| Crystal | Space group | Method | E_above_hull [meV atom⁻¹] | DOS at E$_F$ [per eV per atom] | Bare Sommerfeld coefficient [mJ/(mol K²)] | Density [g/cm3] |
|---|---|---|---|---|---|---|
| CsFe2P6O18 | C2/m | r²SCAN+U | 0.0 | 0.41 | 26.5 | 3.03 |